With r²SCAN, we obtain for CoPt₈ (Immm, orthorhombic) a theoretical Eg of 0.00 eV.
Calculations on BaHg2Tl2 (P42/mnm) with r²SCAN yield a CIE 1976 lightness of 84, a color coordinate a* of -1, a b* of 1 and a metric chroma C*ab of 1.